r²SCAN+rVV10 gives BaAgBi (space group P-6m2) an optical dielectric constant (real part, 633 nm) of 16 and an ε$_{2}$ at 633 nm of 26.

r2SCAN predicts that HfZrMoPt (space group F-43m) has an optical dielectric constant (real part, 633 nm) of -1.9 and an ε$_{2}$ at 633 nm of 25.